DFT results

platinum disulfide (R-3m), H_i center, in the growth that favours it most | r2SCAN+rVV10 with HSE06 band edges | formation energy for E_F in the middle of the band gap: 1.11 eV
ZnSnSbAs (Cc), V_Sb center, in the growth that favours it most | r2SCAN+rVV10 with HSE06 band edges | formation energy for E_F in the middle of the band gap: 1.47 eV
CdBeS2 (I-42d), N_S center, in the growth that favours it most | r2SCAN with HSE06 band edges | formation energy for E_F in the middle of the band gap: 2.00 eV
chalcopyrite silver indium telluride, Sn_In center, in the growth that favours it most | r2SCAN+rVV10 with HSE06 band edges | formation energy for E_F in the middle of the band gap: 0.51 eV
Mg2Mo3O8 (P6_3mc), V_Mg center, site 2b at 1/3 2/3 0, in the growth that favours it most | r2SCAN with HSE06 band edges | formation energy for E_F in the middle of the band gap: 2.25 eV
CsKZrS3 (C2/c), Cr on Zr's site, in the growth that favours it most | r2SCAN+rVV10 with HSE06 band edges (remark: further charges may be stable) | formation energy for E_F in the middle of the band gap: 0.62 eV
ordered CuAlSe0.5S1.5 (C2, #5), Nd incorporated on the Cu sublattice, defect formation energy minimized over growth conditions | r2SCAN with HSE06 band edges | formation energy for E_F in the middle of the band gap: 3.52 eV
Ga2TeSe2 (I4_1md), Se_Ga center, in the growth that favours it most | r2SCAN+rVV10 with HSE06 band edges (remark: further charges may be stable) | formation energy for E_F in the middle of the band gap: 1.97 eV
LaCuS2 (P2_1/c), P_S center, site 4e at 0.42 0.12 0.72, in the growth that favours it most | r2SCAN with HSE06 band edges | formation energy for E_F in the middle of the band gap: 0.96 eV
copper selenophosphate (I-42m), Cu_i center, in the growth that favours it most | r2SCAN with HSE06 band edges (remark: further charges may be stable) | formation energy for E_F in the middle of the band gap: 1.26 eV
tritin tetroxide (P4_2/mbc), V_Sn center, site 8h at 0.15 0.17 0, in the growth that favours it most | r2SCAN with HSE06 band edges (remark: further charges may be stable) | formation energy for E_F in the middle of the band gap: 2.30 eV
MgSiP2 (Pna21), Si vacancy, in the growth that favours it most | r2SCAN with HSE06 band edges (remark: further charges may be stable) | formation energy for E_F in the middle of the band gap: 2.35 eV
BaBi2B4O10 (P2_1/c), Be_B center, site 4e at 0.2 0.13 0.66, in the growth that favours it most | r2SCAN with HSE06 band edges (remark: further charges may be stable) | formation energy for E_F in the middle of the band gap: 0.08 eV
MgPt3O6 (Cmmm), H_i center, in equilibrium with the phases into which the crystal would decompose | r2SCAN with HSE06 band edges | formation energy for E_F in the middle of the band gap: 1.32 eV
ZrOTe (P4/nmm), V_O center, in the growth that favours it most | r2SCAN+rVV10 with HSE06 band edges (remark: further charges may be stable) | formation energy for E_F in the middle of the band gap: 0.26 eV
AgCd2AlTe4 (I-42m), V_Cd center, in the growth that favours it most | r2SCAN+rVV10 with HSE06 band edges (remark: further charges may be stable) | formation energy for E_F in the middle of the band gap: 0.67 eV
CdGeN2 (Pna21), O on N's site, site 4a at 0.05 0.59 0.34, in equilibrium with the phases into which the crystal would decompose | r2SCAN with HSE06 band edges | formation energy for E_F in the middle of the band gap: -0.66 eV
Mg3HgTe4 (P-43m), interstitial Mg, in the growth that favours it most | r2SCAN+rVV10 with HSE06 band edges (remark: further charges may be stable) | formation energy for E_F in the middle of the band gap: 1.05 eV
2H-WSe2 (P63/mmc), Na on W's site, in the growth that favours it most | r2SCAN+rVV10 with HSE06 band edges | formation energy for E_F in the middle of the band gap: 3.70 eV
CdZn3Se4 (P-4m2), N on Se's site, site 2g at 0 0.5 0.62, in the growth that favours it most | r2SCAN+rVV10 with HSE06 band edges | formation energy for E_F in the middle of the band gap: 1.99 eV
yttrium orthovanadate (Cmcm), Y_i center, in the growth that favours it most | r2SCAN with HSE06 band edges (remark: further charges may be stable) | formation energy for E_F in the middle of the band gap: -0.69 eV
Ti2RhIrAs2 (Pm), N_As center, site 1b at 0.12 0.5 0.88, in the growth that favours it most | r2SCAN with HSE06 band edges | formation energy for E_F in the middle of the band gap: 5.85 eV
WZ indium phosphide, S_P center, in the growth that favours it most | r2SCAN+rVV10 with HSE06 band edges | formation energy for E_F in the middle of the band gap: 0.06 eV
thallium bismuth sulfide (R-3m), V_Tl center, in the growth that favours it most | r2SCAN+rVV10 with HSE06 band edges | formation energy for E_F in the middle of the band gap: 0.11 eV